LiCdBS₃ [P3₁] / r2SCAN meta-GGA / conventional cell volume (18 atoms) 364.3 Å³
TaFeB4 [P6/mmm] / r2SCAN meta-GGA / conventional cell volume 48.21 Å³ / number of formula units Z 1